Computed values

Compound; Space group; Theory; Remark; Result
ordered Cd0.5Zn0.5S; P63mc; GGA-PBE; -; "conventional cell volume 184.7 Å³; number of atoms in the cell 8"
Fe-Co compound Fe7Co; Im-3m; EAM (force field); -; "volume of the unit cell 186.2 Å³; number of atoms in the cell 16; volume per atom 11.64 Å³"
L12 NbIr3; -; GGA-PBEsol; -; "unit cell volume 58.51 Å³; number of atoms in the cell 4"
KFeSeS; C2/m; r²SCAN; -; "unit cell volume 433.3 Å³; number of atoms in the cell 16"
silicon carbide (SiC); P-6m2; non-SCC DFTB (tight binding); -; "unit-cell volume (2 atoms) 23.26 Å³; volume per atom 11.63 Å³"
ZrHfSiN; R3m; PET-MAD-S 1.6 (machine-learned potential); -; cell volume V (hexagonal axes, Z = 3) 183.5 Å³
scandium gallium aluminum oxide ScGa2AlO6; R3; GGA-PBE; -; unit cell volume (hexagonal axes, 30 atoms) 305.2 Å³
CrGe; P213; HSE; doubtful; "volume of the unit cell (8 atoms) 128.5 Å³; volume per atom 16.07 Å³"
indium gallium aluminum selenide In2GaAlSe6; R3; GGA-PBE; -; conventional cell volume (hexagonal axes, 30 atoms) 725.4 Å³
Ti2NCl; P-3m1; MACE-MPA-0 (machine-learned potential); doubtful: it relaxed to a cell whose proportions differ from the given one's by over 8%; unit cell volume (4 atoms) 51.51 Å³
tin dioxide (SnO2); C2221; GGA-PBE; -; "cell volume 562.5 Å³; number of atoms in the cell 24; volume per atom 23.44 Å³"
SnSiO4; Pc; DFT-LDA; -; "volume of the conventional unit cell 182.8 Å³; number of formula units Z 2; volume per atom 15.23 Å³"